## ScTi2N3 (Immm)
r2SCAN meta-GGA results
remark: metallic, and in good metals electrons carry most of the heat
electronic thermal conductivity from the Wiedemann–Franz law at 300 K: 39 W/(m K)
bulk/shear modulus ratio: 1.40
longitudinal elastic wave velocity (v_l): 10.2 km s⁻¹
shear wave velocity: 6.14 km s⁻¹
average elastic wave velocity v_m: 6.79 km s⁻¹
characteristic Debye temperature Θ: 937 K
minimum lattice thermal conductivity: 2.7 W/(m K)

## tetragonal samarium silver silicide SmAg2Si2 (I4/mmm, no. 139)
r2SCAN meta-GGA results
remark: metallic, and in good metals electrons carry most of the heat
electronic thermal conductivity from the Wiedemann–Franz law at 300 K: 61 W/(m K)
bulk/shear modulus ratio: 1.70
longitudinal elastic wave velocity (v_l): 5.00 km s⁻¹
shear wave velocity: 2.87 km s⁻¹
average elastic wave velocity v_m: 3.19 km s⁻¹
characteristic Debye temperature Θ: 357 K
minimum lattice thermal conductivity: 0.85 W/(m K)

## Ti2GaGe3 (Amm2)
r2SCAN meta-GGA results
remark: metallic, and in good metals electrons carry most of the heat
electronic thermal conductivity from the Wiedemann–Franz law at 300 K: 33 W/(m K)
bulk/shear modulus ratio: 1.38
longitudinal elastic wave velocity (v_l): 5.92 km s⁻¹
shear wave velocity: 3.60 km s⁻¹
average elastic wave velocity v_m: 3.97 km s⁻¹
characteristic Debye temperature Θ: 471 K
minimum lattice thermal conductivity: 1.2 W/(m K)

## orthorhombic tantalum molybdenum silicide Ta2MoSi6 (C222, no. 21)
r2SCAN meta-GGA results
remark: metallic, and in good metals electrons carry most of the heat
electronic thermal conductivity from the Wiedemann–Franz law at 300 K: 17 W/(m K)
bulk/shear modulus ratio: 1.28
longitudinal elastic wave velocity (v_l): 7.09 km s⁻¹
shear wave velocity: 4.39 km s⁻¹
average elastic wave velocity v_m: 4.84 km s⁻¹
characteristic Debye temperature Θ: 597 K
minimum lattice thermal conductivity: 1.5 W/(m K)

## tetragonal intermetallic Y3AgZn2 (P4/mmm, no. 123)
r2SCAN meta-GGA results
remark: metallic, and in good metals electrons carry most of the heat
electronic thermal conductivity from the Wiedemann–Franz law at 300 K: 16 W/(m K)
bulk/shear modulus ratio: 1.97
longitudinal elastic wave velocity (v_l): 4.29 km s⁻¹
shear wave velocity: 2.36 km s⁻¹
average elastic wave velocity v_m: 2.63 km s⁻¹
characteristic Debye temperature Θ: 276 K
minimum lattice thermal conductivity: 0.62 W/(m K)

## trigonal Hf4Ga2CN (P-3m1, no. 164)
r2SCAN meta-GGA results
remark: metallic, and in good metals electrons carry most of the heat
electronic thermal conductivity from the Wiedemann–Franz law at 300 K: 24 W/(m K)
bulk/shear modulus ratio: 1.48
longitudinal elastic wave velocity (v_l): 5.11 km s⁻¹
shear wave velocity: 3.04 km s⁻¹
average elastic wave velocity v_m: 3.37 km s⁻¹
characteristic Debye temperature Θ: 400 K
minimum lattice thermal conductivity: 0.99 W/(m K)

## cubic intermetallic EuPb3 (Pm-3m, no. 221)
r2SCAN meta-GGA results
remark: metallic, and in good metals electrons carry most of the heat
carrier thermal conductivity LσT at 300 K calculated with PBEsol: 37 W/(m K)
bulk/shear modulus ratio: 1.86
longitudinal elastic wave velocity (v_l): 2.64 km s⁻¹
shear wave velocity: 1.48 km s⁻¹
average elastic wave velocity v_m: 1.64 km s⁻¹
characteristic Debye temperature Θ: 157 K
minimum lattice thermal conductivity: 0.32 W/(m K)

## Ni2B (C2/m)
r2SCAN meta-GGA results
remark: metallic, and in good metals electrons carry most of the heat
electronic thermal conductivity from the Wiedemann–Franz law at 300 K: 86 W/(m K)
bulk/shear modulus ratio: 2.36
longitudinal elastic wave velocity (v_l): 6.78 km s⁻¹
shear wave velocity: 3.53 km s⁻¹
average elastic wave velocity v_m: 3.95 km s⁻¹
characteristic Debye temperature Θ: 568 K
minimum lattice thermal conductivity: 1.8 W/(m K)